{"formula": "Ra2GdMoO6", "sg": "#139", "xc": "r2SCAN+U", "modulus of the Gd atomic spin moment with SO coupling [μ_B]": 6.80, "modulus of the Mo atomic spin moment with SO coupling [μ_B]": 0.52}
{"formula": "ordered Hg0.5Zn0.5Te", "sg": "#115", "case": "antisite Zn on the Hg sublattice, in the growth limit that most favours this defect", "xc": "r2SCAN+rVV10 with HSE06 band edges", "ΔH_f (E_F = E_VBM + E_g/2) [eV]": 0.00}
{"formula": "CoAg2Al2", "sg": "#160", "case": "magnetic moments reversed on every other (11-20) plane", "xc": "r²SCAN", "remark": "doubtful: it includes the strain energy of another functional's geometry", "energy relative to the ferromagnetically initialized state [meV per Co atom]": 112.7}
{"formula": "Ga4Al3As7", "sg": "#146", "case": "P = 4 GPa", "xc": "r²SCAN", "electron effective mass [m_e]": 0.34}
{"formula": "CsCl-type CsAu", "case": "electrons as charge carriers", "xc": "HSE06 with spin–orbit coupling", "max. power factor/τ (T = 300 K) [×10¹⁰ W/(m K² s)]": 7.5, "max. power factor/τ (T = 600 K) [×10¹⁰ W/(m K² s)]": 21, "max. power factor/τ (T = 900 K) [×10¹⁰ W/(m K² s)]": 39}
{"formula": "C11H21O2P", "sg": "#2", "xc": "r2SCAN+rVV10", "second-order elastic constant C45 [GPa]": 1.2, "second-order elastic constant C46 [GPa]": -1.7, "second-order elastic constant C56 [GPa]": -1.5}
{"formula": "cupromolybdite (Cu3Mo2O9)", "xc": "r²SCAN", "shear modulus of elasticity [GPa]": 29, "Young's modulus [GPa]": 75}
{"formula": "BaSrCa2In2", "sg": "#164", "xc": "r²SCAN", "electronic DOS at the Fermi energy [per eV per atom]": 0.77}
{"formula": "CrP3O9", "sg": "#14", "case": "(001) surface, terminated by O (out of 3 O) over CrO (out of CrO3), O, O, P, P, a half layer of O, O, O (out of CrO2), 2 O (out of 3 O) and P", "xc": "r2SCAN+U", "sphere-integrated magnetic moment of the topmost chromium atoms [μ_B]": 2.29}
{"formula": "La2RhAg", "sg": "#11", "xc": "r²SCAN", "orbital-resolved DOS at E_F for La 5d (eV⁻¹ per La atom)": 0.91, "orbital-resolved DOS at E_F for La 4f (eV⁻¹ per La atom)": 0.077, "orbital-resolved DOS at E_F for Rh 4d (eV⁻¹ per Rh atom)": 0.19, "orbital-resolved DOS at E_F for Ag 4d (eV⁻¹ per Ag atom)": 0.030}
{"formula": "Tl2PbZrSe4", "sg": "#15", "case": "electrons as charge carriers", "xc": "HSE06 with spin–orbit coupling", "S at carrier concentration 1e+18 cm⁻³ and T = 300 K [μV K⁻¹]": -361, "S at carrier concentration 1e+19 cm⁻³ and T = 300 K [μV K⁻¹]": -175, "S at carrier concentration 1e+20 cm⁻³ and T = 300 K [μV K⁻¹]": -52, "S at carrier concentration 1e+21 cm⁻³ and T = 300 K [μV K⁻¹]": -19}
{"formula": "(C8H12N2)(C2H2O4)", "sg": "#2", "xc": "r2SCAN+rVV10", "electric field gradient V_zz at N [×10²¹ V/m²]": -8.31, "η_Q(N)": 0.32, "magnitude of the N quadrupole coupling constant [MHz]": 4.11, "highest N NQR frequency [MHz]": 3.41}